Calculated properties

With r²SCAN and r²SCAN+rVV10, we obtain for LaPdBi (F-43m) an optical dielectric constant of 19.0, an ionic permittivity of 2.38, a real part of the refractive index of 4.36, a Δn of 0.000, a below-gap reflectance of 0.393 and an electronic polarizability of 16.7 Å³ per formula unit. Calculations on dolomite-type SrSn(BO3)2 (R-3) with HSE06 yield an optical dielectric constant of 2.92, a real part of the refractive index of 1.71, a Δn of 0.113, a below-gap reflectance of 0.069 and an electronic polarizability of 11.1 Å³ per formula unit. With r²SCAN+U and HSE06, we obtain for Mn2CrTaO6 (R3) an optical dielectric constant of 4.81, an ionic permittivity of 17.0, a real part of the refractive index of 2.19, a Δn of 0.013, a below-gap reflectance of 0.140 and an electronic polarizability of 14.6 Å³ per formula unit. With r2SCAN, we obtain for ZrTeO5 (C2/c, no. 15) an optical dielectric constant of 4.26, an ionic permittivity of 12.3, a real part of the refractive index of 2.06, a Δn of 0.170, a below-gap reflectance of 0.121 and an electronic polarizability of 11.0 Å³ per formula unit.